DFT results

Q: What does r2SCAN+rVV10 with HSE06 band edges give for the I4/mcm Mo2B(001)/Pnma YScO3(001) interface, lattice match 2 (remark: this method failed a lab check: a barrier's change between two metals on one substrate)?
A: The barrier height ΦBn is 2.15 eV and the barrier height ΦBp is 4.15 eV.

Q: What does r²SCAN give for tetragonal Y2ScAu3 (P4/mmm)?
A: The spectral position of the reflectivity minimum is 480 nm and the reflectance at the dip is 28 %.

Task: estimate the PBEsol+DMFT at 600 K with J = 0.24 eV and a fixed double counting result for CuNbTe2 (P21/m) (j: 0.24, double counting: fixed, bands: pbesol, kelvin: 600).
Answer: share of the density of states projected onto magnetic ions at the poorer gap edge in dynamical mean-field theory (0 if there is no gap or a wide band sets it) 0.00 %

Q: What does r²SCAN give for monoclinic europium(II) thiosilicate (Eu2SiS4) (P2_1)?
A: The Si–S nearest-neighbor distance is 2.12 Å and the Eu–S nearest-neighbor distance is 2.92 Å.

Q: What does PBEsol+DMFT give for TiV2SSe5 (P3m1)?
A: The largest screened d-shell local moment in the paramagnetic phase is 0.821 Bohr magnetons, the maximum short-time (τ = 0) d-shell moment is 1.959 Bohr magnetons and the m*/m_band is 1.713.

Task: estimate the PBE0 result for a pair made of a hydrogen interstitial defect and a germanium-for-lanthanum substitution in hexagonal lanthanum(III) oxide (P-3m1) (remark: some electrons of Ge_La–H_i(-3) may be the host's own; the host may rearrange around Ge_La–H_i(-3)).
Answer: binding energy Eb ((Ge_{La}–H_{i})′′′ from Ge_{La}′′ + H_{i}′, energy released on pairing) -0.22 eV

Q: What does r2SCAN with HSE06 band edges give for F on Se's site in ZnBe2Se3 (Cc) (site 4a at 0.14 0.1 0.39)?
A: The ε(1-/1+) − Ev is 1.97 eV and the Ec − ε(1-/1+) is 1.56 eV.

Q: What does r2SCAN+rVV10 give for P-3m1 Ta2C(0001) on P2_1/c LaVO4(010)?
A: The shortest interatomic distance across the interface is 1.97 Å and the interface dipole Δ is 1.11 eV.

Task: estimate the r²SCAN result for monoclinic BaSc2O4 (C2/c).
Answer: modulus of elasticity in shear 65.9 GPa, modulus of elasticity in tension 169 GPa, Poisson's ratio σ 0.28, crystal density 4.94 g/cm³, bulk modulus B 128 GPa and universal anisotropy factor AU 0.59

Task: estimate the r2SCAN+rVV10 result for Na3La2PrTe6 (C2/m).
Answer: atomic volume 33.9 Å3/atom

Task: estimate the r2SCAN+rVV10 result for triclinic C14H16Cl2GaNP2S2 (P-1).
Answer: calculated Eg^dir 4.18 eV

Q: What does r²SCAN give for triclinic Bi11O16(PO4) (P1)?
A: The conduction-band effective mass at 14° from [101] is 2.9 m₀, the conduction-band effective mass at 18° from [011] is 12 m₀ and the conduction-band effective mass at 4° from [11−1] is 16 m₀.

Task: estimate the r²SCAN result for cubic Sc3TiO6 (Ia-3).
Answer: Wulff-averaged surface energy 1.084 J/m², Wulff shape flatness 1, elongation of the crystal's equilibrium form 1 and E_f of a 5 nm nanoparticle -3.558 eV/atom

Task: estimate the MACE-MPA-0 (machine-learned potential) result for Fe10CoPd (C2/m).
Answer: bulk modulus 194 GPa

Task: estimate the r²SCAN result for cubic Ca2PtAu (Fm-3m).
Answer: N(EF) 0.51 per eV per atom

Task: estimate the r2SCAN+rVV10 result for the (112) surface of tetragonal BaCdBi2 (I4/mmm).
Answer: surface formation energy 0.68 J/m²

Task: estimate the r²SCAN result for orthorhombic La2Ni9Zn (Cmmm).
Answer: net magnetization 0.17 μ_B/atom

Q: What does r²SCAN give for orthorhombic Mg2SeS (Pna2_1)?
A: The lattice thermal conductivity along the most conductive direction at 300 K (BTE, r2SCAN) is 12.13 W m-1 K-1.

Q: What does r²SCAN give for NiMn3N4 (I4/mmm)?
A: The crystal density is 6.47 g/cm³, the E_coh is 4.56 eV/atom and the DOS at EF is 0.215 per eV per atom.

Task: estimate the HSE06+SOC result for holes in tetragonal Ca5Sb3F (I4/mcm).
Answer: maximum power factor per unit relaxation time (PF/τ) for Seebeck magnitudes ≥ 100 μV/K at 300 K 2.7 ×10¹⁰ W/(m K² s), maximum power factor per unit relaxation time (PF/τ) for Seebeck magnitudes ≥ 100 μV/K at 600 K 8.9 ×10¹⁰ W/(m K² s) and maximum power factor per unit relaxation time (PF/τ) for Seebeck magnitudes ≥ 100 μV/K at 900 K 19 ×10¹⁰ W/(m K² s)

Q: What does r²SCAN give for Zn2Ge2AsP3 (C2)?
A: The lattice thermal conductivity along the most conductive direction at 300 K (BTE, r2SCAN) is 30.85 W m-1 K-1.

Task: estimate the r²SCAN result for tetragonal CsInGe (P4/nmm).
Answer: real part of the relative permittivity at 633 nm 10 and dielectric loss factor ε″ at 633 nm wavelength 26

Q: What does r2SCAN+SOC give for electrons in orthorhombic Sc2TeSe2 (Immm) (remark: The undoped crystal's own electrons and holes change the coefficient by 10 μV/K or more up to 10¹⁹ per cm³ at 900 K, and the second set's often at heavier doping and lower temperature too. Those values hang on the gap, and on giving electrons and holes the same relaxation time. r2SCAN usually makes a gap too narrow. HSE06 gives these bands a gap of 1.16 eV)?
A: The thermopower S with 1e+18 carriers/cm³ at 900 K is -285 μV K⁻¹, the thermopower S with 1e+19 carriers/cm³ at 900 K is -495 μV K⁻¹, the thermopower S with 1e+20 carriers/cm³ at 900 K is -310 μV K⁻¹ and the thermopower S with 1e+21 carriers/cm³ at 900 K is -136 μV K⁻¹.

Q: What does r²SCAN give for a-Si0.64P0.23Al0.13O2.05 (remark: a learned potential made the glass)?
A: The DC dielectric constant is 4.346.